formula; symmetry; functional; remark; result
monoclinic Sr2AgPdNi4Au4; C2; DFT (r2SCAN); -; volume of the conventional unit cell (Z = 2) 435.2 Å³
HfTaC2; P4/mmm; PET-OMAD-S (machine-learned potential); -; "unit cell volume 46.00 Å³; number of formula units Z 1; volume per atom 11.50 Å³"
orthorhombic Ti6Co5Pd; Immm; MACE-MPA-0 (machine-learned potential); -; "cell volume V 329.4 Å³; number of atoms in the cell 24"
hexagonal Mn4Sb3As; P-6m2; MACE-MPA-0 (machine-learned potential); doubtful: it relaxed to a cell whose proportions differ from the given one's by over 8%; "cell volume (8 atoms) 153.3 Å³; volume per atom 19.16 Å³"